Calculated properties

HSE06 + SOC run on InSb/InSb0.875As0.125 heterostructure, (001) orientation, at the in-plane lattice constant of InP0.3125Sb0.6875 (remark: a layer has next to no gap) finished: E_c(InSb0.875As0.125) - E_c(InSb) = -0.178 eV, E_v(InSb) - E_v(InSb0.875As0.125) = 0.082 eV, computed bandgap of InSb = 0.116 eV, computed bandgap of InSb0.875As0.125 = 0.021 eV
HSE06 + SOC run on LaYO3 (space group Ibca), holes (remark: The holes are so heavy that they may hop rather than move in bands, which the calculation assumes) finished: S at carrier concentration 1e+18 cm⁻³ and T = 600 K = 801 μV K⁻¹, S at carrier concentration 1e+19 cm⁻³ and T = 600 K = 602 μV K⁻¹, S at carrier concentration 1e+20 cm⁻³ and T = 600 K = 404 μV K⁻¹, S at carrier concentration 1e+21 cm⁻³ and T = 600 K = 209 μV K⁻¹
r2SCAN+U run on UKRbBr6 (space group No. 163) finished: magnetic moment = 0.22 μB per atom
DFT (LDA) run on In2Ru2Mg3 (space group No. 166) (remark: doubtful: it includes the strain energy of another functional's geometry) finished: formation enthalpy = -0.08 eV atom⁻¹